Calculated properties

Sm2O2(CN2) (space group P-3m1) by r2SCAN with HSE06 band edges => p-type doping limit above the VBM 1.88 eV, n-type doping limit (E_CBM − EF) 1.24 eV